First-principles data

Ba2TaAs3 (C2/c) by r2SCAN+rVV10 → net moment per formula unit 0.00 μB
Ra2InNbO6 (Fm-3m, No. 225) by r2SCAN → total magnetic moment per formula unit 0.00 μB
KZr2As2 (I4/mmm, No. 139) by r2SCAN → total magnetic moment 0.00 μB/formula unit
MgVO3 (Cmcm) by CAM-B3LYP (remark: other calculations of this phase find no net moment) → magnetic moment 1.0 μB/formula unit
Ca2Ni2Ta3O10 (Fmm2) by PBE+U (remark: another spin order may be lower) → magnetic moment 2.0 μB per formula unit
Ce3Co2B2N3 (I4/mmm, No. 139) by r2SCAN → total magnetic moment 2.06 μB per formula unit
Ti5MnRu6 (Immm, No. 71) by r2SCAN → magnetic moment per formula unit 3.87 μB
B2 HfRu (Pm-3m) by vdW-DF2 → magnetic moment 0.00 μB/formula unit
Sc8AlC4 (I4/m, No. 87) by r2SCAN → total spin moment 1.78 μB/formula unit
Sr2Cu2CoO2Se2 (I4/mmm, No. 139) by HSEsol (remark: other calculations of this phase find no net moment) → magnetic moment per formula unit 3.00 μB
MnO2 (manganese dioxide) (P-3, No. 147) by r2SCAN+U (remark: the magnetic order is undecided) → net magnetic moment 3.0 μB/formula unit
Rh3CuNi4 (P4/mmm) by BLYP (remark: another spin order may be lower) → net moment 1.80 μB per formula unit